First-principles data

At the PET-OMat-S (machine-learned potential) level, GeS (R3m) shows a unit-cell volume (hexagonal axes, 6 atoms) of 126.7 Å³. According to GGA-PBEsol, trigonal Ni2BeSi2 (P-3m1, trigonal) has a unit-cell volume (Z = 1) of 55.85 Å³. At the DFT-LDA level, monoclinic NiGa2P3 (Cm, monoclinic) shows a unit-cell volume of 438.0 Å³ and a number of atoms in the cell of 24. According to MACE-MPA-0 (machine-learned potential), NbWGe4 (C2/m) has a unit-cell volume (12 atoms) of 192.0 Å³. According to GGA-PBEsol, SnGe3C2 (P3m1) has a unit-cell volume of 101.3 Å³ and a number of formula units Z of 1. At the r²SCAN level, tetragonal In7NP6 (I-4m2, tetragonal) shows a unit-cell volume (Z = 2) of 672.8 Å³. At the GGA-PBE level, orthorhombic Ba3HfTi2O9 (Amm2, orthorhombic) shows a unit-cell volume of 411.0 Å³, a number of atoms in the cell of 30 and a volume per atom of 13.70 Å³. At the GFN1-xTB (tight binding) level, trigonal CSi3 (P3m1, trigonal) shows a unit-cell volume of 65.13 Å³ and a number of formula units Z of 1. At the revTPSS level, lacunar spinel GaNb4S8 shows a unit-cell volume of 998.9 Å³, a number of atoms in the cell of 52 and a volume per atom of 19.21 Å³. At the r²SCAN level, rhombohedral Mn8Co13Sb8 (R3m, rhombohedral) shows a unit-cell volume (hexagonal axes, 87 atoms) of 1229 Å³ and a volume per atom of 14.13 Å³. At the GGA-PBEsol level, SnGe4C (Cm) shows a unit-cell volume (Z = 2) of 241.9 Å³ and a volume per atom of 20.16 Å³. According to r²SCAN, orthorhombic K3BrI2 (Imm2, orthorhombic) has a unit-cell volume of 694.6 Å³, a number of atoms in the cell of 12 and a volume per atom of 57.89 Å³. At the GGA-PBE level, Na6ZnSb2 (C2/m) shows a unit-cell volume (Z = 2) of 515.4 Å³. At the r2SCAN+D3(BJ) level, TiMo2S3Se3 (Cm) shows a unit-cell volume of 349.8 Å³ and a number of formula units Z of 2. At the GGA-PBEsol level, tetragonal ThCu2Si2 (I4/mmm, tetragonal) shows a unit-cell volume (Z = 2) of 161.7 Å³ and a volume per atom of 16.17 Å³. At the GGA-PBEsol level, Hf3V (Cmcm) shows a unit-cell volume (16 atoms) of 309.7 Å³. At the SevenNet-l3i5 (machine-learned potential) level, hexagonal Ti2RuNiAl2 (P-6m2, hexagonal) shows a unit-cell volume (6 atoms) of 86.57 Å³. At the MACE-MPA-0 (machine-learned potential) level, Ta2Nb3C2N3 (P-6m2) shows a unit-cell volume (10 atoms) of 111.9 Å³. According to MACE-MPA-0 (machine-learned potential), Mn3PdNi4 (Cmmm) has a unit-cell volume of 202.3 Å³ and a number of atoms in the cell of 16. At the DFT-LDA level, rhombohedral ThOsH6 (R-3m, rhombohedral) shows a unit-cell volume (hexagonal axes, 24 atoms) of 197.6 Å³. At the r²SCAN level, monoclinic Y7ScO12 (C2/c, monoclinic) shows a unit-cell volume of 1162 Å³ and a number of atoms in the cell of 80. At the PBE+U level, Li4Cu2Mn2O7 (C2/m) shows a unit-cell volume of 284.1 Å³, a number of formula units Z of 2 and a volume per atom of 9.470 Å³. At the SevenNet-l3i5 (machine-learned potential) level, tetragonal Na2PdH4 (I4/mmm, tetragonal) shows a unit-cell volume of 188.7 Å³ and a number of atoms in the cell of 14. At the PET-OMAD-S (machine-learned potential) level, trigonal Bi2O2S (P-3m1, trigonal) shows a unit-cell volume of 90.69 Å³ and a number of formula units Z of 1.